| compound | space group | functional | result |
|---|---|---|---|
| Nb2 S2 Se8 Ti3 | P3m1 | r2SCAN+rVV10 | volume of the conventional unit cell 322.5 Å³; number of formula units Z 1; volume per atom 21.50 Å³ |
| Y6Ag4AlGa | C2/m | PET-MAD-S 1.6 (machine-learned potential) | conventional cell volume (24 atoms) 569.3 Å³ |
| half-Heusler NbIrGe | F4̄3m | DFT-r2SCAN | cell volume 214.6 Å³; number of atoms in the cell 12 |
| Au1 Pd1 Si4 | P4/mmm | DFT-PBEsol | conventional cell volume (6 atoms) 101.5 Å³ |